r2SCAN+rVV10, for the best-conducting or the mean polarisation run on Ba6SrBi3F8 [P4/mmm] finished: photon energy at which the interband ε_2 reaches 1 for the best-conducting or the mean polarization = 3.52 eV, ħω_p of the lowest plasmon (most conductive polarisation or polarisation average) = 2.13 eV